Simulation summary

Q: What does DFT (r2SCAN) give for GeIrO4 (space group R-3m, rhombohedral) (remark: the magnetic order is undecided)?
A: The net moment is 0.06 μB per atom.